amorphous Si54H46 at 1.704 g/cm³ | r2SCAN with HSE06's shift (remark: a learned potential made the glass; this method failed a lab check: refractive index) | refractive index at a wavelength of 633 nm 2.842
melt-quenched amorphous H19Si81 (2.291 g/cc) | r2SCAN with HSE06's shift (remark: a learned potential made the glass; this method failed a lab check: refractive index) | refractive index at a wavelength of 633 nm 4.015
amorphous C46H32Si22 at 2.333 g/cm³ | r2SCAN with HSE06's shift (remark: a learned potential made the glass; this method failed a lab check: refractive index) | refractive index at a wavelength of 633 nm 2.357
melt-quenched amorphous In2O3–ZnO–Al2O3 (72.1 mol% In2O3, 19.8 mol% ZnO, 8.1 mol% Al2O3) | r2SCAN with HSE06's shift (remark: a learned potential made the glass) | refractive index at a wavelength of 633 nm 2.106
melt-quenched amorphous B30C39H20N11 (2.471 g/cc) | r2SCAN with HSE06's shift (remark: a learned potential made the glass; this method failed a lab check: refractive index) | refractive index at a wavelength of 633 nm 2.736
amorphous Zn67Ga26In7 oxide | r2SCAN with HSE06's shift (remark: a learned potential made the glass) | refractive index at a wavelength of 633 nm 2.004
melt-quenched amorphous Si73O9H18 (at.%, 2.255 g/cc) | r2SCAN with HSE06's shift (remark: a learned potential made the glass; this method failed a lab check: refractive index) | refractive index at a wavelength of 633 nm 3.616
melt-quenched amorphous Si56O9H35 (at.%, 1.844 g/cc) | r2SCAN with HSE06's shift (remark: a learned potential made the glass; this method failed a lab check: refractive index) | refractive index at a wavelength of 633 nm 2.840
melt-quenched amorphous In2O3-Ga2O3-ZnO (molar ratio 31.2:25:43.8) | r2SCAN with HSE06's shift (remark: a learned potential made the glass) | refractive index at a wavelength of 633 nm 2.048
melt-quenched amorphous ZnO–HfO2 (71 mol% ZnO, 29 mol% HfO2) | r2SCAN with HSE06's shift (remark: a learned potential made the glass) | refractive index at a wavelength of 633 nm 2.015
amorphous Zn78Ga22 oxide | r2SCAN with HSE06's shift (remark: a learned potential made the glass) | refractive index at a wavelength of 633 nm 1.995
melt-quenched amorphous ZnO–In2O3–SiO2 (53.3 mol% ZnO, 21.2 mol% In2O3, 25.5 mol% SiO2) | r2SCAN with HSE06's shift (remark: a learned potential made the glass) | refractive index at a wavelength of 633 nm 1.927